Calculated properties

Task: estimate the HSEsol result for Al₂HgMg₄Te₈ in I4̄m2, No. 119.
Answer: conventional cell volume (Z = 2) 969.6 Å³

Q: What does PBEsol give for BiBaLiICl₅ in P1, No. 1?
A: The conventional cell volume is 275.5 Å³ and the number of formula units Z is 1.

Task: estimate the r2SCAN result for Zr₂HfGeO₈ in Amm2, No. 38.
Answer: conventional cell volume (Z = 2) 264.3 Å³

Task: estimate the PBEsol result for AlGaIn₂As₄ in Pmm2, No. 25.
Answer: conventional cell volume 203.0 Å³ and number of formula units Z 1